DFT results

Compound; Space group; Method; ΔHf [eV/atom]
Co3AsO8; R-3m; GGA-PBEsol; -1.07
Sr2Pd4Zn3Sn; P-4m2; r2SCAN meta-GGA; -0.61
CaDy2O4; Fd-3m; r2SCAN+rVV10; -3.69
Y3C2; R-3m; r2SCAN+rVV10; -0.43
Ti2NiSb2; P63/mmc; r2SCAN meta-GGA; -0.43
CaMg2Cu3; P4/mmm; GGA-PBEsol; -0.02
potassium tricyanomethide; P-1; r2SCAN meta-GGA; 0.03
CrH2P3O10; P2_1/c; r2SCAN+U; -2.20